Compound, Space group, Functional, Result
RuNa5O4, C2/m, DFT-r2SCAN, cell volume V (Z = 2) 285.0 Å³
YFAt2, Cm, BEEF-vdW, cell volume V (8 atoms) 261.0 Å³; volume per atom 32.63 Å³
Zr3MgN, Pm-3m, DFT-HSE06, cell volume V (5 atoms) 91.11 Å³
MgCdIn, F-43m, DFT-HSE06, cell volume V 305.6 Å³; number of formula units Z 4
cristobalite-type PNO, I212121, PET-OMat-S (machine-learned potential), cell volume V 155.6 Å³; number of atoms in the cell 12
CoFeSrSi2, F222, DFT-r2SCAN, cell volume V (Z = 4) 334.6 Å³
CrV7, I4/mmm, DFT-HSE06, cell volume V 204.0 Å³; number of formula units Z 2
MoWO6, P4/mmm, PET-OMat-S (machine-learned potential), cell volume V 113.0 Å³; number of formula units Z 1